B2 TaW
functional: PBEsol + spin-orbit coupling
root mean square Fermi speed: 0.69 ×10⁶ m/s
coupling weighted logarithmic mean phonon energy: 15 meV
coupling weighted root mean square phonon energy: 17 meV
lambda times mean square phonon energy: 120 meV²
phonon energy below which half of lambda lies: 17 meV
highest phonon energy: 25 meV

BiPdSe (P213)
functional: r2SCAN
root mean square Fermi speed: 0.38 ×10⁶ m/s
coupling weighted logarithmic mean phonon energy: 12 meV
coupling weighted root mean square phonon energy: 15 meV
lambda times mean square phonon energy: 86 meV²
phonon energy below which half of lambda lies: 14 meV
highest phonon energy: 21 meV

ScNiGe (Pnma, no. 62)
functional: r2SCAN
root mean square Fermi speed: 0.41 ×10⁶ m/s
coupling weighted logarithmic mean phonon energy: 17 meV
coupling weighted root mean square phonon energy: 20 meV
lambda times mean square phonon energy: 140 meV²
phonon energy below which half of lambda lies: 18 meV
highest phonon energy: 36 meV

Ti₁₅Si₉C (P6₃mc, no. 186)
functional: PBEsol
root mean square Fermi speed: 0.20 ×10⁶ m/s
coupling weighted logarithmic mean phonon energy: 23 meV
coupling weighted root mean square phonon energy: 28 meV
lambda times mean square phonon energy: 290 meV²
phonon energy below which half of lambda lies: 23 meV
highest phonon energy: 70 meV

La₆Mg₂₃As (Fm3̄m, no. 225)
functional: r2SCAN
root mean square Fermi speed: 0.24 ×10⁶ m/s
coupling weighted logarithmic mean phonon energy: 12 meV
coupling weighted root mean square phonon energy: 17 meV
lambda times mean square phonon energy: 130 meV²
phonon energy below which half of lambda lies: 10 meV
highest phonon energy: 37 meV

SrAuIn₃ (I4mm, no. 107)
functional: r2SCAN
root mean square Fermi speed: 0.93 ×10⁶ m/s
coupling weighted logarithmic mean phonon energy: 8.0 meV
coupling weighted root mean square phonon energy: 10 meV
lambda times mean square phonon energy: 47 meV²
phonon energy below which half of lambda lies: 8.6 meV
highest phonon energy: 22 meV